When Rb2NpCl6 in Fm-3m is calculated with r2SCAN+rVV10 shifted to the HSE06 gap, the direct absorption edge (α = 10 μm⁻¹) is 5.43 eV, the optical absorption coefficient for vertical transitions at a wavelength of 589 nm is 0.00 per μm and the ideal solar conversion efficiency of a 0.5 micron thick PV cell without phonon-assisted absorption is 0.3 %.
When Cs2CeCl6 in Fm-3m is calculated with r2SCAN+rVV10 shifted to the HSE06 gap, the direct absorption edge (α = 10 μm⁻¹) is 3.60 eV, the optical absorption coefficient for vertical transitions at a wavelength of 589 nm is 0.00 per μm and the ideal solar conversion efficiency of a 0.5 micron thick PV cell without phonon-assisted absorption is 1.1 %.